Computed values

compound; symmetry; theory; result
In2SnSi3O11; P1; r2SCAN+rVV10; directional harmonic mean hole mass ⟨1/mh*⟩⁻¹ 5.297 m₀
Al3GaN3P; Cm; r²SCAN; "directional harmonic mean hole mass ⟨1/mh*⟩⁻¹ 0.366 m₀; energy relative to the Pm ordering -1.632 meV per atom"